Computed values

## scandium tellurate(03-32) [P321]
band alignment in G0W0 (on r²SCAN's bands) results
remark: about 0.4 eV more on a face of like energy
surface ionisation potential of the most stable crystal face from one-shot GW: 8.82 eV
EA (G0W0, most stable surface): 3.03 eV

## As2Se2S(100) [Pnma]
band alignment in G0W0 (on r²SCAN's bands) results
surface ionisation potential of the most stable crystal face from one-shot GW: 5.82 eV
depth of the G0W0 quasiparticle conduction band edge below the vacuum level: 4.73 eV